the learned potential PET-OMATPES, at its own relaxed structure and not DFT's predicts that Sc20Mn3Ni4 in No. 187 has an equilibrium volume predicted by a machine-learned interatomic potential of 20.98 Å³ per atom, a MLIP formation energy (MLIP-relaxed structures) of -0.172 eV atom⁻¹ and an energy relative to competing phases from a machine-learning potential at its own optimized geometries of 9 meV/atom.